Computed values

Formula  Symmetry  Functional  Result  experimental value
CsF6KLuNa  I-4  r2SCAN meta-GGA  E_form -3.57 eV per atom  -
body-centered tetragonal zinc(II) oxide  -  r2SCAN meta-GGA  bulk elastic modulus 138 GPa  ZnO (wurtzite, P63mc): bulk modulus 142.56 GPa (single crystal, 298 K, adiabatic, Hill average, ultrasonic pulse)